First-principles data

## Ag2 Ba1 Se4 Ti1 (I222)
DFT-PBE results
unit cell volume: 444.8 Å³
number of formula units Z: 2

## ZrS2IBr (P-1)
r2SCAN+D3(BJ) results
unit cell volume: 285.4 Å³
number of formula units Z: 2